Simulation summary

Q: What does r2SCAN+rVV10 give for Fr2AgSbI6 (Fm-3m, cubic)?
A: The splitting of the top two valence bands is 0.79 eV.

Q: What does r2SCAN+rVV10 give for InSiTe3 (P-31m, trigonal)?
A: The splitting of the top two valence bands is 0.10 eV.

Q: What does r2SCAN+rVV10 give for C15H10F6S2 (P-1, triclinic)?
A: The splitting of the top two valence bands is 0.03 eV.